Computed values

DFT-r2SCAN gives LaNi3PdGa (space group No. 10) a 5d-projected local density of states at the Fermi level per eV per lanthanum atom of 0.34, a 4f-projected local density of states at the Fermi level per eV per lanthanum atom of 0.039, a 3d-projected local density of states at the Fermi level per eV per nickel atom of 0.40, a 4d-projected local density of states at the Fermi level per eV per palladium atom of 0.12, a 4s-projected local density of states at the Fermi level per eV per gallium atom of 0.036 and a 4p-projected local density of states at the Fermi level per eV per gallium atom of 0.29.